Simulation summary

| crystal | space group | case | theory | result |
|---|---|---|---|---|
| monoclinic Y2AlSiC | P2_1/m | - | r2SCAN | colour CIELAB (L*) 72; colour CIELAB (a*) 0.00; colour CIELAB (b*) 0.00; colour CIELAB (C*) 1 |
| rhombohedral BaMn2(PO4)2 | R-3 | absolute temperature 600 K | r2SCAN+U | median free path (heat carriers) 3.4 nm; median speed (heat carriers) 2.5 km/s; median lifetime (heat carriers) 1.5 ps |
| orthorhombic Y3Rh2Zn9 | Immm | - | r2SCAN | interband ε2 (3 eV) 9.1; interband ε2 (5 eV) 6.4 |
| orthorhombic La2Au3Zn | Fmmm | - | r2SCAN | mean Bader basin volume (La) 22.1 Å³; mean Bader basin volume (Au) 27.0 Å³; mean Bader basin volume (Zn) 17.8 Å³ |
| Pb2YSbO6 | Fm-3m | on the lattice of Ba2YSbO6 | r2SCAN | onset of strong absorption (10 per μm) 3.729 eV; reflectance at 589 nm 18.26 %; refractive index at 589 nm 2.492; extinction coefficient at 589 nm 0.000; refractive index at 193 nm 1.941; extinction coefficient at 193 nm 1.872 |
| triclinic CrV3Se6 | P-1 | absolute temperature 300 K | r2SCAN | cubic forces at classical thermal displacements percent of harmonic 20; four phonon percent of heat carrying phonons scattering 10; tunnelling percent of conductivity 13 |
| La4GeAs2 | I-42d | Pb substituting for Ge, 1 in 4 | HSE06 | density of states within about 0.4 eV of the Fermi level 0.679 states/eV per atom |
| tetragonal TaNbRu4Rh2 | P4/mmm | - | LDA | density of states within about 0.4 eV of the Fermi level 0.954 states/eV per atom |
| Ag2HgGeTe3Se | Cm | - | r2SCAN+rVV10 | elastic constant (C46) -0.3 GPa |
| monoclinic Y4CNS2 | P2/m | - | r2SCAN | density of states within about 0.2 eV of the Fermi level 0.212 states/eV per atom |
| monoclinic K3Sr2US6 | C2/m | - | r2SCAN+rVV10 | energy above hull 0.0 meV/atom; cohesive energy 4.54 eV/atom; density 3.61 g/cm³; formation energy with spin-orbit coupling -1.957 eV/atom |
| Fe3Sn | Pm-3m | (110) surface | r2SCAN | work function 4.25 eV |
| tetragonal Be4CdTe5 | I-4m2 | - | r2SCAN | mean electron mass 0.38 electron masses |
| orthorhombic MgHgSe2 | Pmn2_1 | p-type carriers | HSE06+SOC | Seebeck coefficient at 600 K (doping 1e+18 per cm³) 586 μV/K; Seebeck coefficient at 600 K (doping 1e+19 per cm³) 388 μV/K; Seebeck coefficient at 600 K (doping 1e+20 per cm³) 193 μV/K; Seebeck coefficient at 600 K (doping 1e+21 per cm³) 60 μV/K |
| trigonal GeSiAsP | P3m1 | - | r2SCAN+rVV10 | rms displacement along one axis at 298 K (Ge) 0.100 Å; rms displacement along one axis at 298 K (Si) 0.097 Å; rms displacement along one axis at 298 K (As) 0.102 Å; rms displacement along one axis at 298 K (P) 0.098 Å |
| monoclinic NaAgUS3 | P2_1/m | - | r2SCAN | band centre from the Fermi level (filled shells, S 3p) -3.36 eV |